First-principles data

With GW (G0W0@r²SCAN), we obtain for Ag$_3$P$_{11}$ in Cm a theoretical E$_{gap}$ of 1.47 eV. Calculations on rhombohedral diyttrium carbide (10$\bar{1}$4)/rhombohedral scandium borate (10$\bar{1}$4) with r²SCAN+rVV10 yield a shortest distance across the interface of 2.23 Å and an interface dipole (ID) of -0.37 eV. With r²SCAN+U, we obtain for CrF$_5$Sr in C2/c a highest phonon frequency ω$_{max}$ of 685 1/cm, a highest zone-centre LO frequency of 685 1/cm, an average phonon frequency of 274 1/cm, a θ$_D$ (from mean phonon frequency) of 525 K, a widest phononic band gap of 28 1/cm and a zero-point energy of 50.9 meV/atom. Calculations on WNi2Zn in P4/mmm with r2SCAN yield a color coordinate L* of 80, a redness (a*) of 2, a yellowness (b*) of 7 and a CIELAB chroma C* of 8. With r²SCAN with HSE06 band edges, we obtain for W on Nb's site in LuNbO4 in P2/c (remark: further charges may be stable) a spectral width of the emission at room temperature (h⁺ capture, initial q = 0) of 0.66 eV. Calculations on C6H6O8N4F4 in P21/c with HSE06 yield a theoretical E$_{gap}$ of 5.88 eV. With LDA, we obtain for Rb2Cd2H4ClF in I4/mmm a mean atomic volume of 16.8 Å3/atom. With DD-RSH-CAM, we obtain for the point defect C$_{\mathrm{i}}$ in Dy$_2$O$_3$ in Ia$\bar{3}$ (remark: further charges may be stable; 4f levels left out) a (2+/4+) level relative to the valence band maximum of 3.72 eV, a (2+/4+) level's depth below the conduction band minimum of 3.19 eV, a (0/2+) level relative to the valence band maximum of 4.46 eV, a (0/2+) level's depth below the conduction band minimum of 2.45 eV, a (−/0) level relative to the valence band maximum of 4.81 eV and a (−/0) level's depth below the conduction band minimum of 2.10 eV. With r²SCAN+rVV10, we obtain for RhTeI in C2/m an E$_f$ of -0.42 eV atom⁻¹. With r²SCAN with HSE06 band edges, we obtain for the point defect V$_{\mathrm{Te}}$ in Ag$_2$O$_3$Te in P2$_1$/c (remark: further charges may be stable) a (0/+) level relative to the valence band maximum of 0.69 eV, a (0/+) level's depth below the conduction band minimum of 2.42 eV, a (3−/2−) level relative to the valence band maximum of 1.69 eV, a (3−/2−) level's depth below the conduction band minimum of 1.43 eV, a (4−/3−) level relative to the valence band maximum of 2.08 eV and a (4−/3−) level's depth below the conduction band minimum of 1.04 eV. Calculations on La3CuAg3 in Imm2 with r2SCAN yield a La 5d orbital occupancy per atom of 2.3, an E$_F$-referenced center of mass of the occupied La 5d partial DOS of -1.65 eV, a La 4f orbital occupancy per atom of 0.1, an E$_F$-referenced center of mass of the occupied La 4f partial DOS of -1.63 eV, a Cu 3d orbital occupancy per atom of 9.7 and an E$_F$-referenced center of mass of the occupied Cu 3d partial DOS of -2.97 eV. With r²SCAN+rVV10, we obtain for AgSbTeSe in R3m a bulk modulus K of 62 GPa. With r2SCAN, we obtain for Al$_6$Cu$_3$Sr$_2$ in P$\bar{6}$2m (remark: metallic, and in good metals electrons carry most of the heat) a ratio of bulk modulus to shear modulus of 1.73, a longitudinal acoustic velocity of 5.39 km/s, a speed of sound (transverse waves) of 3.08 km/s, a mean sound speed of 3.42 km/s, a Θ$_D$ of 376 K and a minimal lattice thermal conductivity (k$_{min}$) of 0.88 W m-1 K-1. With SevenNet-l3i5 (machine-learned potential), we obtain for CoMo3 in Immm (-0.5% uniaxial strain along [001]) a wavenumber of the lowest-lying optical phonon at the Brillouin zone centre (negative if imaginary) of 69.50 1/cm. Calculations on Ge$_2$In$_2$S$_7$ in Fd$\bar{3}$m (at 2 GPa) with r2SCAN yield a lattice parameter a of 12.08 Å, a ρ$_{calc}$ of 4.517 g cm⁻³, a ⟨d$_{NN}$⟩ of 2.435 Å, a shortest In–neighbor distance in the first coordination shell of 2.615 Å, a first-shell In bond distance (max.) of 2.925 Å and a relative volume change of -2.219 %. With r2SCAN, we obtain for Ga$_2$RuSc$_5$ in Pbam an absorption cross section per particle volume (C$_{abs}$/V) for a small sphere immersed in water, 400 to 700 nm of 16 μm²/μm³ and an absorption cross section per particle volume (C$_{abs}$/V) for a small sphere immersed in water, 700 to 1350 nm of 4.7 μm²/μm³. With r2SCAN, we obtain for MgNi3Si2 in P63/mmc an E$_f$ of -0.47 eV atom⁻¹. Calculations on Bi$_3$SbTe$_6$ in P2$_1$/m with r²SCAN+rVV10 yield a convex hull distance ΔE$_{hull}$ of 43 meV/atom, a cohesive energy E$_c$ of 2.74 eV atom⁻¹, a ρ$_{calc}$ of 7.07 g cm⁻³ and a formation energy per atom including spin-orbit coupling of -0.131 eV atom⁻¹. Calculations on Pd$_3$Se$_2$ in R32 (at 2.5 GPa) with HSE06 yield a mean atomic volume of 18.3 Å3/atom. With r²SCAN+U, we obtain for Cu$_3$O$_4$ in P4/mnc a maximum local magnetic moment of 0.58 Bohr magnetons, a magnetization of 0.00 T and an energy advantage of parallel spin alignment over the best alternative arrangement of -30 meV per magnetic atom. With r2SCAN, we obtain for Ca2MoSeO8 in I-4 (+1.8% shear strain between [110] and [001]) a strain energy of 0.528 meV/atom and a shear stress component of 0.719 GPa. With r2SCAN, we obtain for Si$_4$Ti$_3$ in Cmcm a mean Bader effective charge Q$_B$ of Ti of 1.29 e and a mean Bader effective charge Q$_B$ of Si of -0.97 e. With r²SCAN with spin–orbit coupling, we obtain for p-type carriers in 2H delafossite CuInO$_2$ (remark: The undoped crystal's own electrons and holes change the coefficient by 10 μV/K or more up to 10¹⁹ per cm³ at 600 K and up to 10²⁰ at 900 K, and the second set's often at heavier doping and lower temperature too. Those values, of which some even have their sign reversed, hang on the gap, and on giving electrons and holes the same relaxation time. r2SCAN usually makes a gap too narrow. HSE06 gives these bands a gap of 1.68 eV) a peak relaxation-time-normalized power factor at room temperature of 46 ×10¹⁰ W/(m K² s), a peak relaxation-time-normalized power factor at 600 K of 70 ×10¹⁰ W/(m K² s) and a peak relaxation-time-normalized power factor at 900 K of 79 ×10¹⁰ W/(m K² s). With r²SCAN with HSE06 band edges, we obtain for Ce on Ba's site in NiAs-type BaO in P63/mmc (in the growth that favours it most) (remark: further charges may be stable) a defect formation energy at the valence band maximum (q = +3) of -5.29 eV, a defect formation energy at the valence band maximum (q = +2) of -5.64 eV and a defect formation energy at the valence band maximum (q = +1) of -3.14 eV. Calculations on Cu$_8$In$_3$Y in R3m with r2SCAN yield an intraband plasma frequency Ω$_p$ of 3.7 eV, an RMS Fermi speed of 0.66 ×10⁶ m/s, a logarithmic moment ω$_{ln}$ of the Eliashberg function of 12 meV, a ħω̄_2 of 15 meV, a λ⟨ω²⟩ of 38 meV² and an energy below which phonons contribute 50% of the EPC constant λ of 12 meV. Calculations on Mn$_4$O$_9$Ta$_2$ (0001) in P$\bar{3}$c1 with r²SCAN+U yield a VBM depth below vacuum of 4.37 eV. Calculations on Fm-3m Al(111) on Cmcm NbB(010), fit 4 with r²SCAN+rVV10 yield a work of interfacial separation of 3.74 J m-2, a shortest distance across the interface of 2.35 Å and a work function difference (Al minus NbB) of 0.0456 eV. With r²SCAN+rVV10, we obtain for Ce$_3$Li$_3$Se$_8$U in R$\bar{3}$m a depth of the other spin channel's band edge below the valence band maximum of 1.37 eV and an E$_{CBM}$(opposite spin) − E$_{CBM}$ of 0.67 eV. With PBEsol+DMFT, we obtain for Nb4GaSi in I422 a largest lasting magnetic moment of any d shell in the paramagnetic regime of 0.101 Bohr magnetons, a largest instantaneous d-shell magnetic moment of 1.741 Bohr magnetons and a quasiparticle mass renormalisation of 1.108. Calculations on Ba$_3$F$_2$In$_2$O$_5$ in I4/mmm with r2SCAN (remark: without LO-TO splitting) yield a highest Γ-point phonon frequency of 684 1/cm. With r2SCAN, we obtain for CsCa(NO2)3 in R3 (remark: signs depend on the cell's orientation) a piezoelectric coefficient e11 of -0.06 C/m², a piezoelectric coefficient e14 of -0.02 C/m², a piezoelectric coefficient e15 of -0.05 C/m², a piezoelectric coefficient e22 of 0.03 C/m², a piezoelectric coefficient e31 of -0.02 C/m² and a piezoelectric coefficient e33 of 0.01 C/m². With PET-MAD-S 1.6 (machine-learned potential), we obtain for CdNa$_2$S$_4$Si in I$\bar{4}$2m a VRH shear modulus G of 8.82 GPa, a Young's modulus E in the Hill approximation of 24.71 GPa, an elastic stiffness constant C$_{11}$ of 52.62 GPa, an elastic stiffness constant C$_{12}$ of 42.64 GPa, an elastic stiffness constant C$_{13}$ of 29.71 GPa and an elastic stiffness constant C$_{33}$ of 66.21 GPa.